Formula & Space group & Method & Remark & Result \\
\hline
Na$_2$C$_2$ & Immm & LAK & - & unit-cell volume (8 atoms) 138.0 Å³ \\
TiO$_2$ (anatase) & - & MACE-MPA-0 (machine-learned potential) & - & unit cell volume (Z = 4) 141.7 Å³ \\
rock-salt MgS & Fm-3m & DFT-PBEsol & - & cell volume (8 atoms) 138.8 Å³ \\
WOsSi & F-43m & r2SCAN+rVV10 & - & volume of the conventional unit cell (Z = 4) 197.9 Å³; volume per atom 16.49 Å³ \\
CuRh2O4 & I41/amd & DFT-HSE06 & - & cell volume V (Z = 4) 300.7 Å³; volume per atom 10.74 Å³ \\
Rb$_2$CeThS$_4$ & P2/m & r2SCAN+rVV10 & - & unit-cell volume 231.4 Å³; number of formula units Z 1; volume per atom 28.93 Å³ \\
Rb2Au2Sn & C2/c & DFT-r2SCAN & - & conventional cell volume 638.2 Å³; number of formula units Z 4 \\
Na$_4$Li$_5$Mg$_6$GaSb$_8$O$_{32}$ & I$\bar{4}$ & DFT-r2SCAN & - & unit cell volume 1322 Å³; number of formula units Z 2 \\
Mo$_2$Si & P4/nmm & BEEF-vdW & - & unit cell volume 90.87 Å³; number of atoms in the cell 6; volume per atom 15.14 Å³ \\
NiGeO$_2$ & P1 & PET-OMat-S (machine-learned potential) & - & unit cell volume 102.4 Å³; number of formula units Z 2; volume per atom 12.80 Å³ \\
MgAl$_2$S$_4$ & P$\bar{4}$2m & vdW-DF & - & cell volume V (Z = 1) 161.0 Å³ \\
YbFe2O4 & R-3m & PBE+D3 & D3 may have made this false & conventional cell volume (hexagonal axes) 257.2 Å³; number of atoms in the cell 21 \\
FeNb2S6 & Cm & HSE06+D3 & - & unit cell volume 325.2 Å³; number of atoms in the cell 18; volume per atom 18.07 Å³ \\
PbHgTeSe & Cm & DFT-HSE06 & - & unit cell volume (Z = 4) 587.4 Å³ \\
NbAg$_4$ & I4/m & DFT-r2SCAN & - & conventional cell volume (10 atoms) 172.5 Å³ \\
Cd$_3$Zn$_2$Se$_4$Te & Imm2 & DFT-HSE06 & - & volume of the unit cell 551.5 Å³; number of formula units Z 2 \\
RuCoAl2 & Fm-3m & DFT-r2SCAN & - & unit cell volume (16 atoms) 198.6 Å³ \\
NaAg$_4$Sb$_2$ & R$\bar{3}$m & DFT-PBE & - & volume of the unit cell (hexagonal axes) 490.3 Å³; number of atoms in the cell 21 \\
AgCu7 & R-3m & DFT-r2SCAN & - & volume of the unit cell (hexagonal axes, 24 atoms) 296.0 Å³ \\
SrAg$_2$Se$_2$ & P$\bar{3}$m1 & DFT-PBEsol & - & cell volume (5 atoms) 118.5 Å³ \\
Cu$_2$Co$_2$O$_3$ & Amm2 & r2SCAN+U & - & unit cell volume (Z = 2) 173.3 Å³ \\
LaHf$_2$Hg$_3$In$_6$ & C2/m & DFT-r2SCAN & - & unit-cell volume 554.4 Å³; number of atoms in the cell 24 \\
Ti$_2$CBi & R$\bar{3}$m & DFT-r2SCAN & - & volume of the conventional unit cell (hexagonal axes) 193.4 Å³; number of formula units Z 3; volume per atom 16.12 Å³ \\
AlB$_2$P$_2$As & I$\bar{4}$m2 & DFT-PBEsol & - & cell volume (Z = 2) 179.8 Å³ \\